Simulation summary

| formula | space group | system | method | result | measured |
|---|---|---|---|---|---|
| BaVAs2O8(100) surface | P21/c | O-terminated, with O, O and BaAs beneath, from the bulk band edges | r²SCAN+U | E_vac − E_CBM 4.53 eV | - |
| anticotunnite lithia | - | pressurized to 12 GPa | HSE06+BSE | ground-state direct-exciton binding energy 1.119 eV; spectral position of the lowest-energy bright exciton 7.654 eV; n(589 nm) with excitonic effects 1.778 | Li2O (Fm-3m) at ambient pressure: refractive index 1.644 (at 589.3 nm, 293 K) |
| MoRu2 | C2/m | - | OFR2 | net spin moment 0.00 μB/atom | - |
| Fe2TeO6 (iron tellurate) | P42/mnm | (110) facet, terminated by 3 O, with Fe4Te2O6 beneath, from the bulk band edges | r²SCAN+U | E_vac − E_CBM 5.84 eV | - |
| In2Cr3O12 | Ia-3d | - | r²SCAN, harmonic | min ω_opt(Γ) (r2SCAN, < 0 if imaginary) 48 1/cm; r2SCAN frequency of the highest-lying Γ phonon before the LO-TO correction 1031 1/cm; min. cell-doubling phonon freq. (r2SCAN, imaginary as negative) 52 1/cm; frequency of the most unstable phonon mode from r2SCAN (negative, or 0 if all modes are stable) 0 1/cm; upper limit of the r2SCAN phonon spectrum 1033 1/cm; ⟨ω_ph⟩ (r2SCAN) 413 1/cm | - |
| Ce3Si2S8Br | C2/c | - | DFT-r2SCAN | electron density-of-states effective mass 28 m₀; N_C (300 K) 3.7e+21 cm^-3; energy separation to the next conduction band of the same spin 0.00 eV; energy separation to the opposite-spin conduction band minimum 0.03 eV; effective hole mass for density of states calculations 25 m₀; valence band effective density of states N_v at 300 K 3.1e+21 cm^-3 | - |
| C8H6BrN3O2 | P-1 | - | r²SCAN+rVV10 | formation energy -0.23 eV atom⁻¹ | - |
| ordered W0.75Mo0.25S2 | Imm2 | ε_biax = -1% in the (010) plane | r²SCAN+D3(BJ) | d_max from W to its first coordination shell 2.399 Å; out-of-plane strain normal to (010) 0.375 % | - |
| SnWO4 | P2/c | - | DFT-r2SCAN | mean Bader effective charge Q_B of Sn 1.55 e; mean Bader effective charge Q_B of W 3.04 e; mean Bader effective charge Q_B of O -1.15 e | - |
| ScHfRuRh | F-43m | - | DFT-r2SCAN | bulk modulus B 179 GPa | - |
| Y3NbCo8 | R3m | - | DFT-r2SCAN | V_zz(Nb) 0.07 ×10²¹ V/m²; (V_xx − V_yy)/V_zz at the Nb site 0.00; magnitude of the Nb quadrupole coupling constant 0.544 MHz; highest-frequency Nb NQR line 0.091 MHz | - |
| MgBeSe2 | I-42d | (101) surface, ending in half a plane of Se over Mg, from the bulk band edges | DFT-r2SCAN | surface IP 6.25 eV | - |
| Y6MnAs2 | P31m | P substituting for As, 1 in 6 | DFT-PBEsol | electronic DOS in a window of about ±0.4 eV centered on the Fermi energy 0.945 states/eV per atom; spin polarisation in the vicinity of the Fermi level -3.90 %; total magnetization of the cell 0.382 Bohr magnetons; largest local magnetic moment (spin contribution) 2.049 Bohr magnetons | - |
| LiAsSe2 | Cc | - | DFT-r2SCAN | mean Bader effective charge Q_B of Li 0.90 e; mean Bader effective charge Q_B of As 0.54 e; mean Bader effective charge Q_B of Se -0.72 e | - |
| ScAuGa5 | P4/mmm | - | DFT-r2SCAN | V_zz(Sc) -0.49 ×10²¹ V/m²; (V_xx − V_yy)/V_zz at the Sc site 0.00; magnitude of the Sc quadrupole coupling constant 2.63 MHz; highest-frequency Sc NQR line 0.563 MHz | - |
| Ba2CaAsO6 | Fm-3m | - | DFT-r2SCAN | Ba 5d partial density of states at the Fermi level per eV per Ba atom 0.059; Ca 3d partial density of states at the Fermi level per eV per Ca atom 0.020; As 4s partial density of states at the Fermi level per eV per As atom 0.00; As 4p partial density of states at the Fermi level per eV per As atom 0.004; O 2p partial density of states at the Fermi level per eV per O atom 0.83 | - |